Calculated properties

r2SCAN+U run on La11V12O36 (#1) finished: electron effective mass = 5.20 mₑ
r2SCAN run on BaAg2VSeS3 (P1) finished: Ag 4d orbital occupancy per atom = 9.8, mean energy of the filled silver 4d states measured from the Fermi level = -4.26 eV, Ba 5p orbital occupancy per atom = 6.0, mean energy of the filled barium 5p states measured from the Fermi level = -13.43 eV, V 3d orbital occupancy per atom = 3.6, mean energy of the filled vanadium 3d states measured from the Fermi level = -2.81 eV